r2SCAN with spin–orbit coupling predicts that electrons in W3MoSe4S4 (P3m1) (remark: The undoped crystal's own electrons and holes change the coefficient by 10 μV/K or more up to 10¹⁸ per cm³ at 900 K, and the second set's often at heavier doping and lower temperature too. Those values hang on the gap, and on giving electrons and holes the same relaxation time. r2SCAN usually makes a gap too narrow. HSE06 gives these bands a gap of 0.95 eV) has a thermoelectric power (TEP) at 900 K with doping of 1e+18 per cubic centimetre of -338 uV/K, a thermoelectric power (TEP) at 900 K with doping of 1e+19 per cubic centimetre of -426 uV/K, a thermoelectric power (TEP) at 900 K with doping of 1e+20 per cubic centimetre of -245 uV/K and a thermoelectric power (TEP) at 900 K with doping of 1e+21 per cubic centimetre of -108 uV/K.